Calculations on Mg4Ga2Al5 [P2/m] with r2SCAN yield a plasma frequency of 7.45 eV, a rms Fermi velocity of 10.2 ×10⁵ m/s, a resistivity times mean free path of 9.62 ×10⁻¹⁶ Ω m², a lowest plasma frequency of 7.13 eV, a highest plasma frequency of 7.63 eV and a resistivity times mean free path along best axis of 9.08 ×10⁻¹⁶ Ω m².
Calculations on orthorhombic MnFe$_5$Al$_4$ [No. 25] with r2SCAN yield a plasma frequency of 1.90 eV, a rms Fermi velocity of 1.89 ×10⁵ m/s, a resistivity times mean free path of 29.1 ×10⁻¹⁶ Ω m², a lowest plasma frequency of 1.55 eV, a highest plasma frequency of 2.34 eV and a resistivity times mean free path along best axis of 20.5 ×10⁻¹⁶ Ω m².
With r2SCAN, we obtain for ScFe3C [Pm-3m] a plasma frequency of 2.74 eV, a rms Fermi velocity of 2.28 ×10⁵ m/s and a resistivity times mean free path of 16.2 ×10⁻¹⁶ Ω m².
Calculations on orthorhombic Sr$_2$PtSi$_3$ [No. 69] with r2SCAN yield a plasma frequency of 3.08 eV, a rms Fermi velocity of 4.91 ×10⁵ m/s, a resistivity times mean free path of 26.6 ×10⁻¹⁶ Ω m², a lowest plasma frequency of 1.75 eV, a highest plasma frequency of 3.75 eV and a resistivity times mean free path along best axis of 18.5 ×10⁻¹⁶ Ω m².
With r2SCAN, we obtain for La8Co3Pd2 [C2/m] a plasma frequency of 2.19 eV, a rms Fermi velocity of 2.61 ×10⁵ m/s, a resistivity times mean free path of 29.5 ×10⁻¹⁶ Ω m², a lowest plasma frequency of 1.89 eV, a highest plasma frequency of 2.34 eV and a resistivity times mean free path along best axis of 25.1 ×10⁻¹⁶ Ω m².
Calculations on BaPt3Si [P4mm] with r2SCAN yield a plasma frequency of 3.42 eV, a rms Fermi velocity of 7.16 ×10⁵ m/s, a resistivity times mean free path of 33.8 ×10⁻¹⁶ Ω m², a lowest plasma frequency of 3.32 eV, a highest plasma frequency of 3.62 eV and a resistivity times mean free path along best axis of 30.1 ×10⁻¹⁶ Ω m².
With r2SCAN, we obtain for tetragonal RhCuSn$_4$ [No. 141] a plasma frequency of 5.02 eV, a rms Fermi velocity of 7.74 ×10⁵ m/s, a resistivity times mean free path of 16.1 ×10⁻¹⁶ Ω m², a lowest plasma frequency of 4.99 eV, a highest plasma frequency of 5.07 eV and a resistivity times mean free path along best axis of 15.8 ×10⁻¹⁶ Ω m².
With r2SCAN, we obtain for hexagonal La$_2$Al$_3$Ge [No. 187] a plasma frequency of 3.73 eV, a rms Fermi velocity of 5.65 ×10⁵ m/s, a resistivity times mean free path of 20.8 ×10⁻¹⁶ Ω m², a lowest plasma frequency of 3.20 eV, a highest plasma frequency of 3.97 eV and a resistivity times mean free path along best axis of 18.7 ×10⁻¹⁶ Ω m².